{"formula": "SnGe25Si14", "sg": "P-4", "xc": "r2SCAN meta-GGA", "cell volume [Å³]": 879.6, "number of formula units Z": 1}
{"formula": "Al2NP", "sg": "Cm", "xc": "r2SCAN meta-GGA", "volume of the conventional unit cell [Å³]": 235.4, "number of atoms in the cell": 16, "volume per atom [Å³]": 14.71}
{"formula": "In5Au2SnSb", "sg": "Imm2", "xc": "PET-OMat-S (machine-learned potential)", "remark": "doubtful: it relaxed to a cell whose proportions differ from the given one's by over 8%", "cell volume V [Å³]": 498.1, "number of atoms in the cell": 18}
{"formula": "Rb2PtC2O6", "sg": "C2/m", "xc": "r2SCAN meta-GGA", "cell volume V [Å³]": 345.6, "number of atoms in the cell": 22}